[LAK] CsRhTe2 (R-3m): volume of the conventional unit cell (hexagonal axes, 12 atoms) = 394.8 Å³
[HSE] Pb₅Zr₂Ti₃O₁₅ (Pmm2): volume of the conventional unit cell (25 atoms) = 346.0 Å³
[r²SCAN] Li₂CaTiO₄ (I-42m): volume of the conventional unit cell (Z = 2) = 178.2 Å³
[r2SCAN+rVV10] RbSc₃S₄ (P6₃/mmc): volume of the conventional unit cell = 328.5 Å³, number of formula units Z = 2
[HSE] NbVMo₄ (Cmmm): volume of the conventional unit cell (Z = 2) = 183.8 Å³
[GGA-PBEsol] CaSnC₄N₄S₄ (C2): volume of the conventional unit cell (Z = 2) = 477.1 Å³
[r2SCAN+D4] SbSe₂ (R-3m): volume of the conventional unit cell (hexagonal axes, Z = 3) = 236.8 Å³, volume per atom = 26.31 Å³
[PET-OMat-S (machine-learned potential)] Mn₅FeAl₃ (Fmm2): volume of the conventional unit cell = 413.6 Å³, number of formula units Z = 4
[r2SCAN+D4] TaSeS (P3m1): volume of the conventional unit cell (3 atoms) = 63.21 Å³
[PET-OMAD-S (machine-learned potential)] In₃GaP₂Sb₂ (Cm): volume of the conventional unit cell = 450.4 Å³, number of formula units Z = 2, volume per atom = 28.15 Å³
[r²SCAN] LuSbSe (I4/mmm): volume of the conventional unit cell (Z = 4) = 294.4 Å³
[r2SCAN+D3(BJ)] InBNP (P-6m2): volume of the conventional unit cell (4 atoms) = 69.49 Å³